Computed values

stannite-type CuZn₂InS₄, mobile holes (h⁺)
functional: HSE06 + spin-orbit coupling
maximum S²σ/τ at room temperature for abs(S) ≥ 100 μV/K: 17 ×10¹⁰ W/(m K² s)

tetragonal magnesium gallium aluminum sulfide MgGaAlS₄ (space group I-4, tetragonal), CB electrons
functional: HSE06 + spin-orbit coupling
peak thermoelectric power factor per relaxation time at room temperature: 11 ×10¹⁰ W/(m K² s)
peak thermoelectric power factor per relaxation time at 600 K: 35 ×10¹⁰ W/(m K² s)
peak thermoelectric power factor per relaxation time at 900 K: 59 ×10¹⁰ W/(m K² s)